{"formula": "BaIn2Br4", "sg": "Pmmn, orthorhombic", "xc": "r²SCAN+rVV10", "remark": "or more", "m*_e along the heaviest axis [m_0]": 50}
{"formula": "magnesium orthotellurate", "sg": "R-3, rhombohedral", "lab value": "density 4.47 g/cm³ (rhombohedral Mg3TeO6 type, X-ray density)", "xc": "DFT (r2SCAN)", "theoretical density [g cm⁻³]": 4.47, "energy of cohesion [eV/atom]": 4.78}
{"formula": "Hf2CSe MAX phase", "case": "(0001)-oriented surface", "xc": "DFT (r2SCAN)", "E_surf [J m-2]": 1.38}
{"formula": "NaLaSe2", "sg": "R-3m", "xc": "DFT (r2SCAN)", "remark": "without LO-TO splitting", "top zone-centre optical mode [cm⁻¹]": 181}
{"formula": "Na2WF6", "sg": "I4/mmm, tetragonal", "xc": "DFT (r2SCAN)", "theoretical density [g cm⁻³]": 4.49, "energy of cohesion [eV/atom]": 4.38}
{"formula": "Pd2B", "sg": "P-3m1, trigonal", "xc": "DFT (r2SCAN)", "magnetic moment per atom [Bohr magnetons per atom]": 0.00}
{"formula": "Li3OCl", "sg": "Pm-3m", "xc": "DFT (r2SCAN)", "volume per atom [Å3/atom]": 11.4}
{"formula": "SrLaO2Br", "sg": "Cmcm, orthorhombic", "xc": "r²SCAN+D3", "volume per atom [Å3/atom]": 22.4}
{"formula": "NaPd3", "sg": "R-3m, rhombohedral", "xc": "r²SCAN, from the Fermi surface", "direction-averaged plasma frequency [eV]": 4.16}
{"formula": "B2 CoAl", "sg": "Pm-3m", "case": "-1.5% biaxial strain in the (001) plane", "xc": "DFT (r2SCAN)", "resistivity–mean free path product in the basal plane [10⁻¹⁶ Ω m²]": 21.44, "ρλ along the c-axis [10⁻¹⁶ Ω m²]": 15.31, "strain energy E_s [meV atom⁻¹]": 6.268, "average in-plane stress (σ_xx + σ_yy)/2 (tensile > 0) [GPa]": -5.620}
{"formula": "BaLaMgRuO6", "sg": "F-43m, cubic", "xc": "DFT (r2SCAN)", "magnetic moment per atom [Bohr magnetons per atom]": 0.00}
{"formula": "Rb7Ni2F11", "sg": "I4/mmm, tetragonal", "xc": "DFT (r2SCAN)", "largest local moment [μB]": 1.69, "magnetic polarization J [T]": 0.00, "energy of the lowest non-ferromagnetic order relative to the ferromagnetic state [meV per magnetic atom]": -86}